First-principles data

[r²SCAN] orthorhombic Mn3Pt4Au in #47: states at Fermi level with spin-orbit coupling = 0.25 per eV per atom
[r2SCAN+rVV10] ScPoI in Pmmn: nearest neighbours (Sc–I) = 2.90 Å, nearest neighbours (Sc–Po) = 2.99 Å
[r²SCAN] tetragonal W4Cr3 in #139: energy of formation = 0.17 eV per atom
[r²SCAN] orthorhombic LaMg2TaN4 in #31: volume = 15.0 Å³ per atom
[r²SCAN] rhombohedral GaAlAsP in #160: lattice thermal conductivity along a at 300 K by the Boltzmann equation in r2SCAN = 51.76 W/(m K), lattice thermal conductivity along b at 300 K by the Boltzmann equation in r2SCAN = 51.76 W/(m K), lattice thermal conductivity along c at 300 K by the Boltzmann equation in r2SCAN = 45.46 W/(m K), free path beyond which half of the heat is carried at 300 K by the Boltzmann equation in r2SCAN = 283.8 nm, mean lattice thermal conductivity with one isotope of each element at 300 K by the Boltzmann equation in r2SCAN = 51.03 W/(m K), share of the heat-carrying phonons' scattering that is by four-phonon collisions in r2SCAN at 300 K = 7.96 %
[r²SCAN] triclinic NaZnHP2O7 in #2, for T = 300 K: cubic forces at classical thermal displacements percent of harmonic = 13, four phonon percent of heat carrying phonons scattering = 18, tunnelling percent of conductivity = 27
[r2SCAN+rVV10] monoclinic InNbOCl4 in #5: field gradient Vzz (In) = -1.02 ×10²¹ V/m², field gradient's asymmetry (In) = 0.95, quadrupole coupling size (In) = 19.0 MHz, highest NQR line (In) = 2.91 MHz, field gradient Vzz (Nb) = -13.2 ×10²¹ V/m², field gradient's asymmetry (Nb) = 0.13
[r2SCAN with HSE06 band edges] 2H delafossite AgAlO2, titanium-on-aluminum substitution, assuming phase equilibrium with the bulk decomposition products (remark: further charges may be stable): formation energy with Fermi level at valence band top (charge 0) = 1.88 eV
[r2SCAN with spin–orbit coupling] triclinic GeClF in #1: r2SCAN gap with the coupling = 4.45 eV
[r²SCAN] trigonal Ca6N3H2Br in #164: shear modulus = 40.5 GPa, Young's modulus = 98.2 GPa, Poisson ratio = 0.21, density = 2.90 g/cm³, hydrostatic bulk modulus = 54.8 GPa, universal anisotropy index = 0.41
[r²SCAN] tetragonal WNi3Pt4 in #139: net moment = 0.00 μB per atom
[r2SCAN+rVV10] trigonal NdHoGeCl2 in #156 (remark: 4f levels left out): energy above hull = 16 meV/atom, density = 5.57 g/cm³
[GGA-PBEsol] rhombohedral Mg2CdZnO4 in #166: elastic constant C33 = 298.0 GPa, elastic constant C44 = 65.18 GPa, Poisson's ratio (Hill average) = 0.295, longitudinal speed of sound in a polycrystal = 6.716 km/s, transverse speed of sound in a polycrystal = 3.620 km/s, elastic Debye temperature = 552.1 K
[r²SCAN] hexagonal LaGaAl in #194: density = 5.29 g/cm³, energy above competing phases = -6 meV/atom, cohesive energy = 4.15 eV/atom, states at Fermi level = 0.50 per eV per atom
[r2SCAN+U+rVV10] tetragonal Rb2NiBr4Cl2 in #139: permittivity at 633 nm (ε1) = 2.4, permittivity at 633 nm (ε2) = 0.76
[HSE03+SOC] monoclinic Ba2Ta2O7 in #12: calculated band gap = 5.59 eV
[HSE] amorphous Zr2Al2O7, copper in an interstitial position (remark: this method missed its lab check; a learned potential made the glass; only 3 of 6 sites gave a value): standard deviation over sites of the vertical level above valence band (charge 0 to +1) = 0.85 eV, standard deviation over sites of the vertical level above valence band (charge 0 to -1) = 0.68 eV
[DD-RSH-CAM] tetragonal Ag2MgSnS4 in #111, vacancy on the sulfur sublattice: transition level above valence band (+2/0) = 0.81 eV, transition level below conduction band (+2/0) = 1.34 eV
[TASK] C4H12Br4FeP in F-43m, -1% biaxial strain in the (001) plane: largest spin moment on one atom = 3.989 μB
[LDA] orthorhombic BaHo2ZnO5 in #62: static permittivity = 18.6 [experimental value: static permittivity 17.2 (ceramic, at 9.8 GHz)]
[r²SCAN] monoclinic NaAg2ZnF6 in #14: plasma frequency = 0.71 eV, rms Fermi velocity = 1.25 ×10⁵ m/s, resistivity times mean free path = 131 ×10⁻¹⁶ Ω m², lowest plasma frequency = 0.20 eV, highest plasma frequency = 1.14 eV, resistivity times mean free path along best axis = 51.7 ×10⁻¹⁶ Ω m²
[evGW0@r2SCAN] trigonal Ti2SnPtS8 in #156, (0001) biaxial strain, ε = -1.6%: calculated smallest direct gap = 1.690 eV
[r²SCAN] FeB-type YNi in Pnma, (001) surface, ending in YNi over YNi: outer atoms move out from slab middle (Y) = -0.05 Å, outer atoms move out from slab middle (Ni) = -0.37 Å
[r2SCAN with spin–orbit coupling] tetragonal MnNiRuZn in #99: orbital moments (spins along c, Mn) = 0.029 μB, orbital moments (spins along c, Ni) = 0.036 μB, orbital moments (spins along a, Ni) = 0.033 μB